Calculated properties

At the DFT-r2SCAN level, CsAuF₄ (space group Immm) shows a highest polar longitudinal optical phonon frequency of 627 cm-1.